Calculated properties

crystal & space group & theory & remark & result \\
\hline
La₂NiIr₃Ga₄ & #115 & r2SCAN & - & energy above hull (E_hull) 18 meV atom⁻¹; cohesive energy of the solid 5.27 eV atom⁻¹; DOS at EF 0.54 per eV per atom; unrenormalised electronic heat capacity coefficient 12.8 mJ/(mol K²); density ρ 10.64 g/cm³; formation enthalpy with spin-orbit coupling -0.738 eV atom⁻¹ \\
amorphous Te-Ge-As (44 at.% Ge and 6 at.% As, balance Te) & - & r²SCAN+rVV10 & a learned potential made the glass & lattice vibrational entropy at 300 K 5.41 k_B per atom; zero-point vibrational energy (ZPVE) 21.6 meV atom⁻¹ \\